formula, symmetry, theory, volume of the unit cell [Å³], number of atoms in the cell
lanthanum cerium aluminum oxide (LaCeAl2O6), "I-42m, No. 121", r2SCAN, 216.4, 20